Simulation summary

ZnI2O6 (P2_1), conduction-band electrons | r2SCAN + SOC | Seebeck coefficient at 900 K (doping 1e+18 per cm³): -763 μV/K | Seebeck coefficient at 900 K (doping 1e+19 per cm³): -565 μV/K | Seebeck coefficient at 900 K (doping 1e+20 per cm³): -366 μV/K | Seebeck coefficient at 900 K (doping 1e+21 per cm³): -168 μV/K
In5Li2 (P4/mbm) | r2SCAN meta-GGA | unscreened plasma energy of free electrons: 6.77 eV | least unscreened plasma energy over polarisations: 6.46 eV | lowest plasmon: 11.32 eV | plasmonic quality −ε1/ε2 at 633 nm: 2.2 | sunlight absorbed by an opaque piece: 12 % | daylight through a 10 nm film: 20 %
CoCsC4O4 (I-4) | HSE06 hybrid DFT | energy of formation: -0.81 eV/atom
RuAl2 (Fddd) | PBEsol+DMFT | largest lasting moment of a d shell in the paramagnet: 0.000 μB | largest instantaneous moment of a d shell: 1.404 μB
KNiP3O9 (R3) | r2SCAN+U | magnetisation: 0.11 T
Ba2SrAl2As4 (C2/m), at 300 K | r2SCAN+rVV10 | median free path (heat carriers): 25 nm | median speed (heat carriers): 2.0 km/s | median lifetime (heat carriers): 12 ps
V2CuO6 (C2/c), at 300 K | r2SCAN meta-GGA | frequency below which heat is carried (50%): 82 cm-1
CaSbO2Cl (P2_1/m), -2% biaxial strain in the (001) plane | DFT (PBEsol) | lowest optical phonon at the zone centre (negative if imaginary): 90.48 cm⁻¹ | mean electronic relative permittivity: 4.110 | long-wavelength refractive index (mean over directions): 2.027
Co5TbP3 (Pnma) | r2SCAN meta-GGA (remark: 4f levels left out) | calculated band gap: 0.00 eV
CuGe2P3 (Cc), temperature: 600, bands: hse06, carriers: electrons, doping: 19 | strained cells' stresses (r2SCAN) | longitudinal modulus, as AMSET was given it: 169 GPa
Zr0.625Mn0.375O2 (P2_1/c), random substitutional alloy | r2SCAN meta-GGA (remark: The cell didn't keep the structure that is given, since its atoms lie 0.29 Å (rms) from their sites, so its values are those of a distorted form) | energy of formation: -2.99 eV/atom
CrMo2TiN4 (Cm), N-site C (CN) (next to 3 Cr and 3 Ti), 1 in 16 | DFT (PBEsol) (remark: doubtful: the cells may differ in a second way, such as a distortion that only some of them made, so their differences needn't come from the stated change) | lattice constant a: 4.872 Å | lattice constant b: 2.813 Å | lattice constant c: 10.89 Å | mean distance from the doped site to its 6 nearest neighbours: 2.054 Å | change in volume per atom: 0.201 %